monoclinic LiO4RbZn3 (Cm, #8); AFQMC on cohesion (with the RPA's size correction); cohesive energy by AFQMC: 3.67 eV per atom; share of the cohesive energy that comes from correlation: 41 %